First-principles data

1. wurtzite GaN, +2.4% biaxial strain in the (11-20) plane, other dimensions held: GGA-PBE (remark: doubtful) average high-frequency dielectric constant 6.437, long-wavelength index of refraction (isotropic average) 2.537; vs experimental value: unstrained GaN (P63mc): refractive index = 2.6 (at 400 nm); unstrained GaN (wurtzite, P63mc): electronic permittivity = 5.4
2. Zn4Te3Se (P-43m, No. 215): DFT-LDA (remark: doubtful) average high-frequency dielectric constant 8.963, long-wavelength index of refraction (isotropic average) 2.994
3. HgMgS2 (P-4m2, No. 115): GGA-PBEsol (remark: doubtful) average high-frequency dielectric constant 6.444, average κL at room temperature 2.820 W/mK, lattice thermal conductivity perpendicular to the c axis at room temperature 3.377 W/mK, lattice thermal conductivity parallel to c (300 K) 1.707 W/mK, average κL at room temperature (isotopically pure) 2.853 W/mK, long-wavelength index of refraction (isotropic average) 2.538
4. BeCd2SeTe2 (I-4m2, No. 119): GGA-PBEsol (remark: doubtful) average high-frequency dielectric constant 8.284, long-wavelength index of refraction (isotropic average) 2.878
5. RbSe3Cl (R3m): GGA-PBEsol (remark: doubtful) average high-frequency dielectric constant 5.272, long-wavelength index of refraction (isotropic average) 2.296
6. t-HfO2, +1% uniaxial strain along [001]: GGA-PBEsol average high-frequency dielectric constant 5.113; vs experimental value: unstrained HfO2 (phase not stated): electronic permittivity = 4 (refractive index squared)
7. GaBP2 (P-4m2), on the lattice of GaBAs2: GGA-PBEsol (remark: doubtful) average high-frequency dielectric constant 11.57, long-wavelength index of refraction (isotropic average) 3.401
8. Ba4Cl5F3 (P-43m, No. 215): GGA-PBEsol average high-frequency dielectric constant 2.806, long-wavelength index of refraction (isotropic average) 1.675, birefringence (ne − no) 0.000
9. diamond cubic Si, at 3 GPa: GGA-PBEsol average high-frequency dielectric constant 13.27, average κL at room temperature 126.4 W/mK, average κL at room temperature (isotopically pure) 133.3 W/mK, long-wavelength index of refraction (isotropic average) 3.643, birefringence (ne − no) 0.000; vs experimental value: Si (Fd-3m) at ambient pressure: electronic permittivity = 11.7 (from n squared), refractive index = 3.42 (at 4000 nm); Si (diamond, Fd-3m) at ambient pressure: thermal conductivity = 1.5 W/(cm K)
10. LiI (Pm-3m): DFT-LDA average high-frequency dielectric constant 4.588, long-wavelength index of refraction (isotropic average) 2.142, birefringence (ne − no) 0.000; vs experimental value: LiI (Fm-3m): refractive index = 1.955 (at 589 nm, 298 K); LiI (phase not stated): electronic permittivity = 3.8 (from n squared)
11. SrWSe4 (I41/a): GGA-PBEsol (remark: doubtful) average high-frequency dielectric constant 8.292, long-wavelength index of refraction (isotropic average) 2.880
12. tetragonal TiPbO3, +1.6% biaxial strain in the (001) plane: GGA-PBEsol average high-frequency dielectric constant 7.476, long-wavelength index of refraction (isotropic average) 2.734; vs experimental value: unstrained TiPbO3 (P4mm): electronic permittivity = 6.25, refractive index = 2.668 (ceramic, at 633 nm)
13. rutile (TiO2): GGA-PBEsol average high-frequency dielectric constant 7.957, long-wavelength index of refraction (isotropic average) 2.821; vs experimental value: electronic permittivity = 7.33 (rutile, low temperature), refractive index = 2.584 (rutile, at 618 nm)
14. NbTaLi2O6 (R-3, No. 148): GGA-PBEsol average high-frequency dielectric constant 5.906, long-wavelength index of refraction (isotropic average) 2.430, birefringence (ne − no) 0.110
15. BeTe (F-43m), at 4 GPa: GGA-PBEsol average high-frequency dielectric constant 7.753, long-wavelength index of refraction (isotropic average) 2.784, birefringence (ne − no) 0.000; vs experimental value: BeTe (F-43m) at ambient pressure: refractive index = 2.65 (at 589 nm); BeTe (zinc blende, F-43m) at ambient pressure: electronic permittivity = 7 (298 K, infrared reflection)
16. HgMg2SeTe2 (I-4m2, No. 119): GGA-PBEsol (remark: doubtful) average high-frequency dielectric constant 7.910, average κL at room temperature 1.721 W/mK, lattice thermal conductivity perpendicular to the c axis at room temperature 2.128 W/mK, average κL at room temperature (isotopically pure) 1.741 W/mK, long-wavelength index of refraction (isotropic average) 2.812
17. Sc3InAl2N6 (Cm): r²SCAN+D3(BJ) average high-frequency dielectric constant 7.510, long-wavelength index of refraction (isotropic average) 2.740
18. Ti2HfSr3O9 (P-3m1, No. 164), -3% biaxial strain in the (0001) plane: GGA-PBEsol average high-frequency dielectric constant 5.562, long-wavelength index of refraction (isotropic average) 2.358, birefringence (ne − no) 0.031
19. VFeP (F-43m): GGA-PBEsol (remark: doubtful) average high-frequency dielectric constant 26.87, average κL at room temperature 66.31 W/mK, average κL at room temperature (isotopically pure) 67.63 W/mK, long-wavelength index of refraction (isotropic average) 5.184
20. Li8Te3O (Pm-3m): GGA-PBEsol average high-frequency dielectric constant 5.102, long-wavelength index of refraction (isotropic average) 2.259, birefringence (ne − no) 0.000
21. ZrTiSrBaO6 (F-43m, No. 216): GGA-PBEsol average high-frequency dielectric constant 5.520
22. Hf2TiGeO8 (Pmmm): GGA-PBE average high-frequency dielectric constant 5.462, long-wavelength index of refraction (isotropic average) 2.337
23. MgZnO2 (Pmc21): r²SCAN+D3(BJ)-ATM average high-frequency dielectric constant 3.389, long-wavelength index of refraction (isotropic average) 1.841
24. ZnK4AsP (R3m, No. 160): GGA-PBEsol (remark: doubtful) average high-frequency dielectric constant 4.922, long-wavelength index of refraction (isotropic average) 2.219